Calculated properties

At the PBEsol+DMFT level, GaV₅ in Cmmm shows an electronic specific heat coefficient of 20.040 mJ/(mol K²).

According to r²SCAN, La3Y7 in C2/m has a hull distance of 59 meV atom⁻¹, an E_coh of 4.00 eV atom⁻¹, a N(EF) of 1.15 per eV per atom, a band value of the electronic specific heat coefficient of 27.0 mJ/(mol K²) and a mass per unit volume of 4.99 g/cm3.